DFT results

Compound & Space group & Method & Result \\
\hline
TaCo2 & Fd-3m & AM05 & cell volume V (24 atoms) 291.3 Å³ \\
Hf2WTiO8 (hafnium tungsten titanium oxide) & C222, no. 21 & DFT (r2SCAN) & cell volume V (24 atoms) 312.4 Å³ \\
double perovskite Ba2LiO6Re & - & DFT (PBEsol) & cell volume V (40 atoms) 527.3 Å³ \\
BH4NaO4 & P21/c, no. 14 & PBE+D3(BJ) & cell volume V (40 atoms) 342.5 Å³ \\
rock-salt ZnO & Fm-3m & DFT-LDA & cell volume V 74.36 Å³; number of formula units Z 4; volume per atom 9.294 Å³ \\
AgBi2Se4 (silver bismuth selenide) & C2/m, no. 12 & r2SCAN+rVV10 & cell volume V 381.5 Å³; number of formula units Z 2 \\
TlRbBi2S4 & C2 & DFT (r2SCAN) & cell volume V 504.6 Å³; number of formula units Z 2 \\
WS3 (tungsten sulfide) & Pm-3m, no. 221 & DFT (PBEsol) & cell volume V (Z = 1) 99.84 Å³ \\
MgZnSe2 (magnesium zinc selenide) & Pmn21, no. 31 & SevenNet-0+D3(BJ) (machine-learned potential) & cell volume V 194.4 Å³; number of formula units Z 2; volume per atom 24.30 Å³ \\
Ba2PtNiSb2 (barium platinum nickel antimonide) & P-6m2, no. 187 & hybrid DFT (HSE06) & cell volume V 174.5 Å³; number of formula units Z 1 \\
VCr2Re9B4 (vanadium chromium rhenium boride) & Amm2, no. 38 & DFT (PBE) & cell volume V 386.2 Å³; number of formula units Z 2 \\
GeSe2 & I-42d, no. 122 & DFT (PBEsol) & cell volume V (12 atoms) 319.2 Å³; volume per atom 26.60 Å³ \\